First-principles data

* ZnHg3SSeTe2 (Cm, No. 8): HSE06 cell volume 474.5 Å³, number of formula units Z 2
* Ca3CoGe5O14 (P321, No. 150): PBE+U cell volume 293.0 Å³, number of atoms in the cell 23